Calculations on Co1 Ta8 (space group I4/mmm, no. 139) with DFT (r2SCAN) yield an abs. cross section per particle volume (small sphere in water, 400–700 nm) of 14 μm²/μm³ and an abs. cross section per particle volume (small sphere in water, 700–1350 nm) of 4.4 μm²/μm³.

Calculations on La6 P2 Sb3 Se1 (space group C2/m, no. 12) with r2SCAN+rVV10 yield an abs. cross section per particle volume (small sphere in water, 400–700 nm) of 11 μm²/μm³ and an abs. cross section per particle volume (small sphere in water, 700–1350 nm) of 3.7 μm²/μm³.

With DFT (r2SCAN), we obtain for B2 Fe1 Nb2 (space group Cmmm, no. 65) an abs. cross section per particle volume (small sphere in water, 400–700 nm) of 11 μm²/μm³ and an abs. cross section per particle volume (small sphere in water, 700–1350 nm) of 4.9 μm²/μm³.

With DFT (r2SCAN), we obtain for Ir1 Nb1 V2 (space group P4_2/mmc, no. 131) an abs. cross section per particle volume (small sphere in water, 400–700 nm) of 9.7 μm²/μm³ and an abs. cross section per particle volume (small sphere in water, 700–1350 nm) of 2.8 μm²/μm³.